Sr3Ge2B6O16 (P-1, No. 2), V_O, 2i site at (0.33, 0.93, 0.2), under the growth conditions most favorable for the defect; r²SCAN with HSE06 band edges (remark: further charges may be stable); ΔEf(q = +2) with the Fermi energy at the VBM -4.17 eV; ΔEf(q = +1) with the Fermi energy at the VBM -0.28 eV; ΔEf(q = 0) with the Fermi energy at the VBM 3.46 eV
Rb2CaPu3O12 (C2, No. 5); r2SCAN; convex hull distance ΔE_hull 56 meV/atom; E_coh 5.18 eV atom⁻¹; crystal density 5.72 g cm⁻³; formation energy per atom including spin-orbit coupling -2.637 eV atom⁻¹
CaAgInSi2 (I-4m2); HISS; cell volume per atom 21 Å3/atom
La2Pd3Si3 (Pmmn); HSE06; calculated bandgap 0.0 eV
Ti5FeRh6 (Immm, No. 71); r2SCAN; average Bader volume of Ti 9.3 Å^3; average Bader volume of Fe 12.7 Å^3; average Bader volume of Rh 19.0 Å^3
VW2Al (Ama2, No. 40); r2SCAN; L* (CIELAB colour) 80; CIELAB a* 1; color parameter b* 0.00; C*ab 1
Rh2Sn3S3 (R-3, No. 148); derived from AMSET without the carriers' screening of phonons (r²SCAN's bands fitted to HSE06's, with spin-orbit coupling), and from the phonons' Boltzmann equation (r²SCAN); maximum p-type thermoelectric figure of merit at 600 K (κL scaled from 300 K) 0.119
Na4U3NpN8 (R-3m); r2SCAN; size of the spin moment per neptunium atom with spin-orbit interaction included 2.39 μB; total spin mag. moment incl. SO coupling 4.64 μB per formula unit
Ga2AsBi (R3m); r2SCAN (remark: doubtful; metallic, and in good metals electrons carry most of the heat; the lattice part leaves out scattering by electrons, so may be too high); orientation-averaged phonon thermal conductivity at room temperature 11.55 W/m-K; lattice thermal conductivity κL along c at room temperature 9.149 W/m-K; directionally averaged lattice thermal conductivity at room temperature without isotope scattering 11.64 W/m-K
H8TiN2F6 (P-3m1, No. 164); HSE06+D3 (remark: doubtful); electron effective mass m* 9.13 m0
cubic Laves phase LaIr2; r2SCAN; real part of the relative permittivity at 633 nm -17; optical dielectric constant (imaginary part, 633 nm) 28
LiCuSi (Pnma, No. 62), (2 1 0) surface; r2SCAN; work function 3.0 eV